First-principles data

[r²SCAN] TiPdPb [P-4m2], temperature: 300: τ_4ph⁻¹/τ_tot⁻¹ for heat-carrying modes (r2SCAN-BTE, T = 300 K) = 14.4 %, r2SCAN BTE mean free path Λ_50 at 50% thermal conductivity accumulation at 300 K = 57.4 nm